{"compound": "CoV2S4", "space_group": "C2/m", "system": "(100) surface, ending in Co over S and, on the other side, ending in S over S and V", "method": "r2SCAN meta-GGA", "mean surface energy [J/m²]": 0.85, "mean tensile surface stress averaged over directions [N/m]": 0.2}
{"compound": "ordered W0.75Mo0.25S2(0001) surface", "space_group": "P-6m2, #187", "system": "S termination above Mo and, on the other side, S termination above W, S, S, W, S, S and W", "method": "r²SCAN+rVV10", "mean surface energy [J/m²]": 0.20, "cleavage energy [meV/Å²]": 24.7, "mean tensile surface stress averaged over directions [N/m]": 0.0}
{"compound": "HfAu4In(001) surface", "space_group": "C2/m, #12", "system": "Au termination above Au and Hf and, on the other side, In termination above Au", "method": "r2SCAN meta-GGA", "mean surface energy [J/m²]": 0.94, "mean tensile surface stress averaged over directions [N/m]": 1.4}
{"compound": "La3WO7(001) surface", "space_group": "P2_1/m, #11", "system": "a half-occupied layer of O termination above O and O and, on the other side, a half-occupied layer of O termination above O", "method": "r²SCAN+U", "mean surface energy [J/m²]": 0.90, "mean tensile surface stress averaged over directions [N/m]": 0.7}